Compound & Symmetry & Theory & Remark & Result \\
\hline
HfSiO$_4$ (hafnium(IV) silicate) & P2 & SevenNet-l3i5+D3(BJ) (machine-learned potential) & - & cell volume V (18 atoms) 303.0 Å³ \\
SiH$_3$Br (monobromosilane) & Cmc2$_1$ & r²SCAN+D3(BJ) & - & conventional cell volume 344.4 Å³; number of formula units Z 4 \\
Rb5AgO2Te & P4/mmm & GAM & - & cell volume V (Z = 1) 328.2 Å³ \\
CaGa2ZrO6 & R32 & DFT (PBEsol) & - & cell volume V (hexagonal axes) 321.0 Å³; number of formula units Z 3 \\
CeRuPO & P4/nmm & DFT (PBEsol) & - & volume of the unit cell (8 atoms) 124.5 Å³; volume per atom 15.56 Å³ \\
intermetallic CoCuAl$_2$ & I4/mmm & DFT (PBEsol) & - & unit cell volume (Z = 4) 192.7 Å³; volume per atom 12.04 Å³ \\
Cd$_4$SSe$_3$ & Pmm2 & hybrid DFT (HSE06) & - & volume of the conventional unit cell (8 atoms) 224.6 Å³; volume per atom 28.07 Å³ \\
LaPdIrGe2 & I-4m2 & BLYP & - & unit cell volume 209.0 Å³; number of atoms in the cell 10 \\
Ba$_5$(BO$_3$)$_3$F & Pnma & hybrid DFT (HSE06) & - & unit cell volume 1176 Å³; number of formula units Z 4 \\
LiMg2Be2B & R-3m & DFT (r2SCAN) & - & volume of the unit cell (hexagonal axes, Z = 6) 533.2 Å³ \\
HgZn$_2$SeTe$_2$ & C222 & HISS & - & unit-cell volume 307.2 Å³; number of formula units Z 2; volume per atom 25.60 Å³ \\
TlSbP2Se6 & P21 & r²SCAN+rVV10 & - & volume of the unit cell (Z = 2) 540.6 Å³; volume per atom 27.03 Å³ \\
Ta2Pt9Ni & P4/mmm & HISS & doubtful & unit-cell volume 180.4 Å³; number of atoms in the cell 12 \\
Co₃GaAlIn₂ & C2/m & DFT (PBEsol) & - & conventional cell volume 205.5 Å³; number of formula units Z 2 \\
intermetallic Fe$_8$Co$_2$AlSn & I4/mmm & DFT (r2SCAN) & - & unit cell volume 299.2 Å³; number of formula units Z 2 \\
rock-salt magnesium monosulfide & - & AM05 & - & unit cell volume (Z = 4) 139.5 Å³; volume per atom 17.43 Å³ \\
intermetallic Ti$_2$WNi & P4/mmm & EAM (force field) & - & volume of the conventional unit cell (4 atoms) 62.37 Å³ \\
HfZr$_3$Ni$_2$Ge$_2$Si$_2$ & Cm & DFT (PBEsol) & - & volume of the conventional unit cell 319.2 Å³; number of formula units Z 2; volume per atom 15.96 Å³ \\
Sr3AlWN5 & C2/c & DFT (r2SCAN) & - & cell volume V 1311 Å³; number of formula units Z 8 \\
intermetallic Zr$_3$Pd & Pm$\bar{3}$n & DFT (r2SCAN) & - & volume of the unit cell (8 atoms) 163.9 Å³ \\
BaMg2PdAl & P4/mmm & DFT (r2SCAN) & - & unit cell volume (5 atoms) 128.8 Å³ \\
potassium lead oxide K$_4$PbO$_4$ & P$\bar{1}$ & DFT (r2SCAN) & - & cell volume V (18 atoms) 375.9 Å³ \\
lead copper oxide PbCuO$_3$ & Cc & DFT (r2SCAN) & - & unit cell volume 240.4 Å³; number of atoms in the cell 20 \\
intermetallic W$_2$TaAl & P4$_2$/mmc & LDA+SOC & - & volume of the conventional unit cell 123.6 Å³; number of formula units Z 2 \\
vanadium iron sulfide VFe$_5$S$_8$ & Pm & DFT (PBEsol) & - & unit-cell volume (14 atoms) 208.0 Å³; volume per atom 14.85 Å³ \\
titanium ruthenium iridium oxide TiRuIr$_2$O$_8$ & Cmm2 & DFT (PBE) & - & conventional cell volume (Z = 2) 260.8 Å³ \\
magnesium gold germanide MgAu$_6$Ge & I4/mmm & DFT (r2SCAN) & - & unit-cell volume 285.0 Å³; number of atoms in the cell 16 \\
hafnium tin oxide HfSnO$_4$ & C2/m & PET-OMat-S (machine-learned potential) & - & conventional cell volume 351.9 Å³; number of atoms in the cell 24; volume per atom 14.66 Å³ \\
GaP (gallium monophosphide) & - & DFT (PBE) & - & conventional cell volume 170.4 Å³; number of atoms in the cell 8; volume per atom 21.30 Å³ \\
zinc palladium fluoride ZnPdF$_6$ & R$\bar{3}$ & DFT (r2SCAN) & - & unit-cell volume (hexagonal axes, 24 atoms) 289.9 Å³ \\
cesium potassium hydride CsKH$_2$ & R$\bar{3}$m & PET-OMat-S (machine-learned potential) & - & cell volume V (hexagonal axes) 335.4 Å³; number of formula units Z 3; volume per atom 27.95 Å³ \\
CuCl (copper monochloride) & Fm$\bar{3}$m & CHGNet 0.3.0 (machine-learned potential) & - & unit cell volume (8 atoms) 133.8 Å³; volume per atom 16.72 Å³ \\